Li2V18O39 (C2/m) | r2SCAN+U | theoretical whole band gap of the insulating spin 2.87 eV
PdPtTe2 (P-3m1, #164) | r2SCAN | density 10.57 g/cm³ | energy above competing phases 119 meV/atom | cohesive energy 3.87 eV/atom | states at Fermi level 0.49 per eV per atom
Ag2BrCl4 (C2/m) | r2SCAN+rVV10 | formation energy -0.46 eV/atom
RuP2O7 (P-1, #2) | r2SCAN | elastic constant (C44) 78.0 GPa | elastic constant (C55) 65.9 GPa | elastic constant (C66) 41.3 GPa | elastic constant (C14) 9.7 GPa | elastic constant (C15) 17.8 GPa | elastic constant (C16) -29.2 GPa
GaO (P4_12_12, #92) | r2SCAN | energy above hull 61 meV/atom | cohesive energy 4.55 eV/atom | density 4.44 g/cm³
CsTmBeSe3 (P2_1/m, #11) | r2SCAN+rVV10 | electron mass (along b) 0.25 m_e | electron mass (at 5° from a) 0.95 m_e | electron mass (at 5° from the normal to the ab plane) 2.1 m_e
Ca4CuIn12 (Im-3m) | r2SCAN | states at the Fermi level 0.44 per eV per atom
Y3AsTe2 (P-3m1, #164) | r2SCAN+rVV10 | formation energy -1.69 eV/atom
Sr2ZnO3 (C2/c, #15) | HSE06 | theoretical band gap 4.16 eV
AgAu3 (I4/mmm, #139) | r2SCAN | permittivity at 633 nm (ε1) -13 | permittivity at 633 nm (ε2) 2.0
La3Mg2Ag (Cmmm, #65) | r2SCAN | permittivity at 633 nm (ε1) -7.1 | permittivity at 633 nm (ε2) 15
RbBiGeS4 (P2_1/c, #14) | HSE06, corrected for spin-orbit coupling | theoretical band gap 2.49 eV [measured: RbBiGeS4 (monoclinic): band gap = 2.23 eV]
TlSb4F13 (I-4) | r2SCAN | elastic constant (C11) 32.0 GPa | elastic constant (C12) 12.3 GPa | elastic constant (C13) 16.5 GPa | elastic constant (C33) 49.6 GPa | elastic constant (C44) 10.4 GPa | elastic constant (C66) 7.8 GPa
Ba2CuO3 (Immm, #71), (001) slab | r2SCAN | surface energy 0.46 J/m2
Zn3MnSe4 (P-43m, #215) | r2SCAN+rVV10 | lowest optical vibration at Γ 67 cm⁻¹
Na5(CN2)3 (Im-3m, #229) | r2SCAN | formation energy -0.45 eV/atom